| Compound | Space group | System | Theory | Remark | Result |
|---|---|---|---|---|---|
| CuPdBaSb<sub>2</sub> | P4/nmm | - | r2SCAN | - | interband ε2 (0.5 eV) 53; interband ε2 (0.75 eV) 35; interband ε2 (1 eV) 19; interband ε2 (1.25 eV) 14; interband ε2 (1.5 eV) 8.2; interband ε2 (2 eV) 6.4 |
| UNaK<sub>2</sub>Te<sub>4</sub> | P2/m | - | r²SCAN+rVV10 | - | distance to the next valence band of its spin 0.06 eV |
| VCaF<sub>4</sub> | I4<sub>1</sub>md | - | r²SCAN+U | - | energy above hull 55 meV/atom; density 3.28 g/cm³ |
| 3R-MoSe<sub>2</sub> | - | - | r²SCAN+rVV10 | - | non-polar reference's energy above the crystal 247 meV/atom |
| Pd<sub>4</sub>TiHf<sub>2</sub>As<sub>4</sub> | Pm | holes | r²SCAN + spin-orbit coupling | The undoped crystal's own electrons and holes change the coefficient by 10 μV/K or more up to 10²⁰ per cm³ at 300 K, up to 10²¹ at 600 K and up to 10²¹ at 900 K, and the second set's often at heavier doping and lower temperature too. Those values hang on the overlap, and on giving electrons and holes the same relaxation time. r2SCAN can close a real gap. HSE06 gives these bands no gap | Seebeck coefficient at 600 K (doping 1e+18 per cm³) 21 μV/K; Seebeck coefficient at 600 K (doping 1e+19 per cm³) 22 μV/K; Seebeck coefficient at 600 K (doping 1e+20 per cm³) 34 μV/K; Seebeck coefficient at 600 K (doping 1e+21 per cm³) 56 μV/K |
| rock salt CsF | - | holes | r²SCAN + spin-orbit coupling | - | Seebeck coefficient at 300 K (doping 1e+18 per cm³) 756 μV/K; Seebeck coefficient at 300 K (doping 1e+19 per cm³) 558 μV/K; Seebeck coefficient at 300 K (doping 1e+20 per cm³) 361 μV/K; Seebeck coefficient at 300 K (doping 1e+21 per cm³) 175 μV/K |
| LiNbO3-type ZnGeO3 | R3c | - | r2SCAN | signs depend on the cell's orientation | piezoelectric stress coefficient (e15) 0.11 C/m²; piezoelectric stress coefficient (e22) 0.14 C/m²; piezoelectric stress coefficient (e31) 0.38 C/m²; piezoelectric stress coefficient (e33) 1.99 C/m² |
| ordered Hf<sub>0.75</sub>Zr<sub>0.25</sub>O<sub>2</sub> | P-1 | 600 K | r2SCAN | - | lattice thermal conductivity 4.9 W/(m K); isotopically pure lattice thermal conductivity 4.9 W/(m K); lattice thermal conductivity in 100 nm grains 3.9 W/(m K); lattice thermal diffusivity 1.5 mm²/s; isochoric heat capacity 3.30 MJ/(m³ K); heat capacity weighted anharmonic linewidth percent of frequency 3.4 |
| NaTl-type ZnLi | - | (100) facet, ZnLi-terminated, with ZnLi beneath | r2SCAN | - | work function 3.27 eV |
| ordered AgIn<sub>0.5</sub>Al<sub>0.5</sub> | C2/m | - | r2SCAN | - | field gradient Vzz (Al) 2.45 ×10²¹ V/m²; field gradient's asymmetry (Al) 0.88; quadrupole coupling size (Al) 8.68 MHz; highest NQR line (Al) 2.34 MHz |
| SrMg2Au2In | P-3m1 | - | r2SCAN | - | states at Fermi level with spin-orbit coupling 0.36 per eV per atom |
| BSb<sub>3</sub>N | P-3 | - | r²SCAN, from the optical spectrum | - | plasma energy of the free electrons 1.10 eV |
| Sc5Co4Cu | P4/mmm | - | r2SCAN | - | log moment slope with log volume 1.96; hydrostatic bulk modulus 97.8 GPa |
| Sc<sub>7</sub>NCl<sub>12</sub> | R-3 | - | r2SCAN | - | mean Bader charge (Sc) 1.66 e; mean Bader charge (N) -2.28 e; mean Bader charge (Cl) -0.78 e |
| GaZn<sub>3</sub>Au | P2<sub>1</sub> | - | r2SCAN | - | states at the Fermi level per eV per atom of its element (Au 5d) 0.060; states at the Fermi level per eV per atom of its element (Zn 3d) 0.008; states at the Fermi level per eV per atom of its element (Ga 4s) 0.084; states at the Fermi level per eV per atom of its element (Ga 4p) 0.35 |
| MnBO<sub>3</sub> | R-3c | - | PBEsol+DMFT | - | largest lasting moment of a d shell in the paramagnet 3.907 μB; largest instantaneous moment of a d shell 3.980 μB |